DFT results

- NiMn2GeO6 (R3): r2SCAN+rVV10 cell volume (hexagonal axes) 291.6 Å³, number of formula units Z 3
- Sm3NbO7 (Ama2): r²SCAN cell volume 619.1 Å³, number of formula units Z 4